r2SCAN with HSE06 band edges predicts that F replacing O in bismuth indate (BiInO3) [Pna2_1, orthorhombic] (crystallographic site 4a located at 0.17, 0.16, 0.23) has a zero-phonon line for hole capture in charge state 0 of 3.27 eV, a lattice relaxation energy for hole capture by the 0 charge state of 1.28 eV, an average phonon energy for hole capture in charge state 0 of 40 meV, a lower bound on the Huang–Rhys factor S for hole capture in charge state 0 of 32.3, a classical activation energy for non-radiative capture of a hole by the defect with charge 0 of 0.78 eV and a vertical emission energy for radiative hole capture by the 0 state of 2.00 eV.